First-principles data

GeScZn₂ (space group No. 123) was studied in HSE06 hybrid DFT, where its unit cell volume (4 atoms) equals 66.71 Å³.

Co₄Fe₃Ti (space group No. 47) was studied in r2SCAN meta-GGA, where its unit cell volume (Z = 1) equals 95.04 Å³.

ZrW2O8 (space group P213) was studied in RPBE, where its unit cell volume (Z = 4) equals 821.0 Å³.

GaNi₃Si₂Ti₃ (space group No. 189) was studied in DFT (PBE), where its unit cell volume (9 atoms) equals 122.0 Å³ and its volume per atom equals 13.56 Å³.